Computed values

formula, symmetry, functional, result
cubic VCoSi, F-43m, DFT-PBEsol, formation energy from the elements -0.61 eV/atom
MgGa2Te4, I-4, DD-r2SCANH with spin-orbit coupling, "smallest vertical gap relative to the band gap Eg, both from DD-r2SCANH 0.31 eV"
orthorhombic SbAsP2, P2_12_12_1, r2SCAN+rVV10, ρ_calc 4.51 g/cm^3; cohesive energy 3.18 eV/atom; density of states at the Fermi energy 0.01 per eV per atom
orthorhombic LiCaAs, Pnma, "r2SCAN, averaged at 300 K", average hole effective mass 0.42 mₑ
tetragonal La2Au2InSb, I-42d, DFT-PBE, calculated band-gap energy 0.09 eV
In2PSb, R3m, PET-OMAD-S (machine-learned potential), c44 18.75 GPa; polycrystalline Poisson's ratio ν (Hill average) 0.312; empirically predicted hardness HV 3.239 GPa
HfVB2, P4/mmm, DFT (r2SCAN), lowest Γ-point phonon frequency excluding acoustic modes (imaginary reported as negative) 192.1 1/cm; basal-plane resistivity due to electron-phonon scattering at 300 K 9.761 μΩ·cm; 300 K lattice-scattering resistivity along c 10.29 μΩ·cm; λe-ph 0.366; mean free path of electrons at 300 K 9.841 nm
PdCuH2, R-3m, DFT (r2SCAN), magnetization M 0.00 Bohr magnetons per atom